| Compound | Symmetry | Method | Result |
|---|---|---|---|
| matlockite-type BaClF | P4/nmm | RPBE | cell volume V (6 atoms) 153.2 Å³ |
| Pb4Sn2S2Te3Se | Amm2 | HSE06 | conventional cell volume 750.7 Å³; number of atoms in the cell 24 |